## orthorhombic Ba2SiO4, ion: H, by: interstitial, directions: 3
r2SCAN (on a learned potential's structures, which DFT didn't relax again where its forces were small, with any size correction from that potential's own relaxations) results
migration barrier for interstitial H in all three directions: 0.92 eV